DFT results

* Ag$_{5}$SbSe$_{4}$ in Cmc2$_{1}$, orthorhombic: DFT-HSE06 calculated direct band gap 0.86 eV, calculated electronic band gap E$_{g}$ with SOC included 0.85 eV, calculated minimum vertical band gap in the presence of SOC 0.85 eV
* CoRe$_{2}$O$_{8}$ in P$\bar{3}$m1, trigonal: DFT-HSE06 calculated direct band gap 3.88 eV, calculated electronic band gap E$_{g}$ with SOC included 3.82 eV